| Formula | Symmetry | System | Method | Remark | Result | lab value |
|---|---|---|---|---|---|---|
| tetragonal YAg₂GaAl | #129 | (100) surface plane, 4.1 Å thick film | optB88-vdW | - | density of states within about 0.2 eV of the Fermi level 0.820 states/eV per atom | - |
| Rb2WBr6 | C2/m | - | r2SCAN+U+rVV10 | - | largest spin moment within a sphere 1.39 μB | - |
| a-Al₀.₆₇Sc₀.₂₄Si₀.₀₉O₁.₅₄₅ | - | - | a learned potential | - | density 3.093 g/cm³; number density 84.479 atoms/nm³; mean coordination of the cations 4.753 | - |
| tetragonal Fe₄Al₃Si | #123 | (110) surface plane, 9.9 Å thick film | DFT (PBEsol) | - | density of states within about 0.2 eV of the Fermi level 0.952 states/eV per atom; spin polarisation near the Fermi level -45.27 %; largest spin moment on one atom 1.894 μB | - |
| tetragonal Sr₃In₂O₆ | #139 | p-type carriers | r2SCAN+SOC | - | Seebeck coefficient at 600 K (doping 1e+18 per cm³) 641 μV/K; Seebeck coefficient at 600 K (doping 1e+19 per cm³) 443 μV/K; Seebeck coefficient at 600 K (doping 1e+20 per cm³) 248 μV/K; Seebeck coefficient at 600 K (doping 1e+21 per cm³) 83 μV/K | - |
| cubic PdZrF₆ | #225 | (011̄2) surface plane | DFT (r2SCAN) | - | surface energy 0.39 J/m² | - |
| tetragonal HfNi₈ | #139 | - | DFT (r2SCAN) | metallic, and in good metals electrons carry most of the heat | bulk over shear modulus 2.24; longitudinal sound speed 5.61 km/s; transverse sound speed 2.97 km/s; mean sound speed 3.31 km/s; Debye temperature 438 K; minimum lattice thermal conductivity 1.3 W/(m K) | - |
| tetragonal SrCu₂Si₂ | #139 | - | DFT (PBEsol) | - | resistivity times mean free path, ρλ (along c) 9.992 10⁻¹⁶ Ω m² | - |
| triclinic C₁₄H₄S₁₂ | #2 | at 2 gigapascals | r2SCAN+D3(BJ) | - | lowest optical phonon at the zone centre (negative if imaginary) 58.08 cm⁻¹ | - |
| Mg5Pd2Ga5 | C2/m | - | DFT (r2SCAN) | - | colour CIELAB (L*) 86; colour CIELAB (a*) 1; colour CIELAB (b*) -1; colour CIELAB (C*) 1 | - |
| antifluorite dipotassium oxide | #225 | - | DFT (r2SCAN) | - | shear modulus 14.8 GPa; Young's modulus 38.7 GPa; Poisson ratio 0.30; density 2.43 g/cm³; hydrostatic bulk modulus 32.5 GPa; universal anisotropy index 1.2 | density 2.32 g/cm³ (CaF2 type) |
| monoclinic ordered Cs₀.₅Rb₀.₅Bi | #4 | - | DFT (r2SCAN) | - | energy of formation -0.51 eV per atom | - |